Calculations on ZrPtNiSi₂ (#22) with GGA-PBE yield a volume of the conventional unit cell (Z = 4) of 301.5 Å³.
With HSE06+D3, we obtain for AgIn₂AsTe₂ (#119) a volume of the conventional unit cell of 366.6 Å³ and a number of formula units Z of 2.
Calculations on NbIrCoAl (#99) with SevenNet-0 (machine-learned potential) yield a volume of the conventional unit cell of 55.56 Å³ and a number of atoms in the cell of 4.
Calculations on RbKFe₄S₆ (#38) with r²SCAN yield a cell volume V (24 atoms) of 567.1 Å³.
Calculations on HfSeH2 (R-3m) with rVV10 yield a volume of the conventional unit cell (hexagonal axes) of 315.4 Å³ and a number of formula units Z of 6.
Calculations on HfTiNb₂Si₄ (#47) with r²SCAN+SOC yield a conventional cell volume (8 atoms) of 126.6 Å³ and a volume per atom of 15.82 Å³.
Calculations on elemental bromine (#64) with PET-MAD-S 1.6+D3(BJ) (machine-learned potential) yield a unit-cell volume of 250.1 Å³, a number of atoms in the cell of 8 and a volume per atom of 31.27 Å³.
Calculations on TiSn₃O₈ (#47) with GGA-PBEsol yield a unit cell volume of 125.5 Å³ and a number of formula units Z of 1.
Calculations on 2H-copper indium oxide with DFT-LDA yield a unit cell volume of 106.3 Å³ and a number of atoms in the cell of 8.
With GGA-PBEsol, we obtain for InGaAlP3 (C2221) a cell volume of 523.8 Å³ and a number of atoms in the cell of 24.
Calculations on AgGaSSe (#24) with r²SCAN yield a conventional cell volume of 369.4 Å³ and a number of atoms in the cell of 16.
With r²SCAN, we obtain for Pb₅Se₄Te (#166) a conventional cell volume (hexagonal axes) of 914.6 Å³ and a number of formula units Z of 3.